At the optB88-vdW level, Co₃Au₃Sn₂ in R3m (remark: another spin order may be lower) shows a magnetic moment per formula unit of 3.64 μB.

According to GGA-PBEsol, NiCrSb2 in P63/mmc (remark: not the ground state) has a magnetic moment per formula unit of 2.12 μB.